| Formula | Space group | Functional | Remark | Total magnetic moment [μB/formula unit] |
|---|---|---|---|---|
| Ag2 Ba1 Ge1 Te4 | #121 | HSE | - | 0.00 |
| Pt2Pd3Ni3 | Pmmm | vdW-DF-cx | another spin order may be lower | 3.42 |
| Li2P2S6 | Pnnm | r²SCAN | - | 0.00 |
| La3 O1 Ti1 | #221 | r2SCAN+rVV10 | - | 0.00 |
| Sc2Fe5GaB2 | P4/mbm | r²SCAN | - | 7.68 |
| CrPt2Ni | P4/mmm | MS1 | - | 3.87 |
| C2 Hf1 Ta1 | #166 | r²SCAN | - | 0.00 |
| O3 Pt1 Ra1 | #12 | vdW-DF3-opt2 | - | 0.00 |
| LiThRh2 | P4/mmm | r²SCAN | - | 0.00 |
| Ag1 Ru1 | #123 | WC | doubtful | 0.00 |
| melilite-type Sr₂CuSi₂O₇ | - | r²SCAN | - | 0.00 |
| Ag3 Cu1 Hf2 | #99 | r²SCAN | - | 0.69 |
| Er1 Pd1 Zn1 | #189 | r²SCAN | 4f moments left out | 0.00 |
| As2 S1 Sn1 | #160 | r2SCAN+rVV10 | - | 0.00 |
| HgF₂·H₂O | #129 | r2SCAN+rVV10 | - | 0.00 |
| C4 Ta3 Ti1 | #221 | r²SCAN | - | 0.00 |
| K3 Ni1 O4 V1 | #63 | PBE+U | - | 0.00 |
| BaCrS2 | P4/nmm | TM | other calculations of this phase find no net moment | 3.98 |
| Co1 Ga1 Mn1 | #164 | r²SCAN | - | 0.00 |
| Ba1 Co2 H6 | #191 | r²SCAN | another spin order may be lower | 2.69 |
| Ba1 O7 Sn3 | #190 | HSE | - | 0.00 |
| C1 Cu4 Eu4 Pd8 | #123 | PBE+U | another spin order may be lower | 28.03 |
| Co1 Sc2 Zn1 | #123 | r²SCAN | - | 0.00 |
| Cr4 In1 Mg1 Se8 | #216 | r²SCAN | - | 12.78 |